Compound, Space group, Method, Frequency of the lowest Γ-point optical mode (negative values denote imaginary frequencies) [cm^-1]
strontium magnesium phosphide (SrMg2P2), I4/mmm, PBEsol, 56.81